Computed values

Task: estimate the DFT (PBEsol) result for NiAuSn6 intermetallic (R-3, rhombohedral).
Answer: volume of the conventional unit cell (hexagonal axes) 563.1 Å³ and number of formula units Z 3

Task: estimate the PET-OMAD-S (machine-learned potential) result for Li2SnGa2As (lithium tin gallium arsenide) (P3m1, trigonal).
Answer: volume of the conventional unit cell (6 atoms) 115.0 Å³ and volume per atom 19.17 Å³

Q: What does r²SCAN+rVV10 give for La6AsP2S3 (C2/m)?
A: The volume of the conventional unit cell is 642.5 Å³ and the number of atoms in the cell is 24.

Task: estimate the r²SCAN+rVV10 result for NaNbV2O8 (sodium niobium vanadium oxide) (Pmn2_1, orthorhombic).
Answer: volume of the conventional unit cell (Z = 2) 300.7 Å³

Q: What does r2SCAN meta-GGA give for calcium titanium trioxide (R3c, rhombohedral)?
A: The volume of the conventional unit cell (hexagonal axes) is 341.1 Å³ and the number of formula units Z is 6.

Q: What does PET-OMat-S (machine-learned potential) give for Y2CoPtC (yttrium cobalt platinum carbide) (P4/mmm, tetragonal)?
A: The volume of the conventional unit cell is 88.52 Å³, the number of atoms in the cell is 5 and the volume per atom is 17.70 Å³.

Q: What does r²SCAN+rVV10 give for HfNb2Te2 (I4/mmm)?
A: The volume of the conventional unit cell (Z = 2) is 229.7 Å³.

Task: estimate the CHGNet 0.3.0 (machine-learned potential) result for ErNi2Si2 (erbium nickel silicide) (I4/mmm, tetragonal).
Answer: volume of the conventional unit cell 147.2 Å³ and number of formula units Z 2

Task: estimate the r²SCAN+rVV10 result for RuReCl6 (ruthenium rhenium chloride) (P-31m, trigonal).
Answer: volume of the conventional unit cell 186.3 Å³ and number of formula units Z 1

Task: estimate the MACE-MPA-0 (machine-learned potential) result for ZrTaC2 (zirconium tantalum carbide) (P2/m, monoclinic).
Answer: volume of the conventional unit cell (12 atoms) 144.3 Å³

Task: estimate the r2SCAN meta-GGA result for WTaGeSi3 (Cm, monoclinic).
Answer: volume of the conventional unit cell 172.0 Å³ and number of atoms in the cell 12

Q: What does PET-MAD-S 1.6 (machine-learned potential) give for Hf5Ti3Zn2 intermetallic (Amm2, orthorhombic)?
A: The volume of the conventional unit cell (20 atoms) is 384.6 Å³ and the volume per atom is 19.23 Å³.

Task: estimate the r2SCAN meta-GGA result for CeZr11O24 (cerium zirconium oxide) (P1, triclinic).
Answer: volume of the conventional unit cell 433.4 Å³ and number of formula units Z 1

Q: What does r2SCAN meta-GGA give for KIF6 (R-3)?
A: The volume of the conventional unit cell (hexagonal axes) is 374.5 Å³, the number of formula units Z is 3 and the volume per atom is 15.60 Å³.

Task: estimate the r²SCAN+rVV10 result for La2PtTe (R-3m).
Answer: volume of the conventional unit cell (hexagonal axes, 12 atoms) 369.2 Å³

Task: estimate the rigid-ion Morse (force field) result for Ba2SrTi3O9 (barium strontium titanium oxide) (Amm2, orthorhombic) (remark: doubtful).
Answer: volume of the conventional unit cell 377.2 Å³ and number of atoms in the cell 30

Task: estimate the r2SCAN meta-GGA result for Zn2GaAl2 (P-3m1).
Answer: volume of the conventional unit cell (5 atoms) 87.13 Å³

Q: What does DFT-LDA give for gamma-trisilicon tetranitride?
A: The volume of the conventional unit cell (Z = 8) is 458.9 Å³.

Task: estimate the r2SCAN meta-GGA result for LaY4Ag5 intermetallic (P4/mmm, tetragonal).
Answer: volume of the conventional unit cell (Z = 1) 245.5 Å³ and volume per atom 24.55 Å³

Q: What does DFT (PBE) give for ScGaO3 (scandium gallium oxide) (R32, rhombohedral)?
A: The volume of the conventional unit cell (hexagonal axes) is 330.0 Å³ and the number of atoms in the cell is 30.

Q: What does r2SCAN meta-GGA give for NbRuPtPd intermetallic (Pmmm, orthorhombic)?
A: The volume of the conventional unit cell (Z = 1) is 60.17 Å³.

Q: What does r2SCAN meta-GGA give for β-hafnium nitride bromide?
A: The volume of the conventional unit cell (hexagonal axes, Z = 6) is 342.2 Å³.

Task: estimate the r2SCAN meta-GGA result for Pt2Ge3 (platinum germanide) (P6_3/mmc, hexagonal).
Answer: volume of the conventional unit cell 177.7 Å³, number of formula units Z 2 and volume per atom 17.77 Å³

Task: estimate the DFT (PBEsol) result for Ca2ZnAs2 (calcium zinc arsenide) (I4/mmm, tetragonal).
Answer: volume of the conventional unit cell (Z = 2) 271.7 Å³ and volume per atom 27.17 Å³

Q: What does SOGGA11 give for NiGaP (nickel gallium phosphide) (F-43m, cubic)?
A: The volume of the conventional unit cell (12 atoms) is 179.8 Å³.

Q: What does HSE06 hybrid DFT give for MoPt2-type VNi2?
A: The volume of the conventional unit cell is 66.01 Å³ and the number of formula units Z is 2.

Task: estimate the r2SCAN meta-GGA result for Fe2Au (I41/amd).
Answer: volume of the conventional unit cell (Z = 8) 338.2 Å³

Q: What does DFT (PBEsol) give for Mg3Pd3GeSb2 (Imm2, orthorhombic)?
A: The volume of the conventional unit cell (18 atoms) is 355.1 Å³.

Task: estimate the r²SCAN+rVV10 result for Cs2Na2TiSe4 (cesium sodium titanium selenide) (P4_2/mcm, tetragonal).
Answer: volume of the conventional unit cell 617.9 Å³ and number of formula units Z 2

Q: What does DFT (PBEsol) give for MnPt (P4/mmm)?
A: The volume of the conventional unit cell (Z = 1) is 27.79 Å³ and the volume per atom is 13.90 Å³.

Task: estimate the r2SCAN meta-GGA result for caesium nickel chloride (P6_3/mmc, hexagonal).
Answer: volume of the conventional unit cell (Z = 2) 268.8 Å³

Task: estimate the PBE+D3(BJ) result for elemental selenium (Pbam, orthorhombic).
Answer: volume of the conventional unit cell 88.21 Å³, number of atoms in the cell 4 and volume per atom 22.05 Å³